Calculated properties

| compound | theory | remark | vibrational thermal conductivity at 600 K in the Allen–Feldman model [W/(m·K)] |
|---|---|---|---|
| a-Ge–Si–Sb–Te (22 at.% Ge, 20 at.% Si, 28 at.% Sb and 30 at.% Te) | r2SCAN+rVV10 | a learned potential made the glass; this method failed its lab check; its conductivities tend to be low | 0.157 |
| a-Hf-Al-O-N (cation ratio Hf:Al = 64:36, N/(N+O) = 0.47) | r2SCAN+rVV10 | a learned potential made the glass; this method failed its lab check; its conductivities tend to be low | 0.945 |